Computed values

Cl9 Cs2 K1 Mn3 [R3m] | r2SCAN+U+rVV10 | unit cell volume (hexagonal axes): 1203 Å³ | number of formula units Z: 3 | volume per atom: 26.73 Å³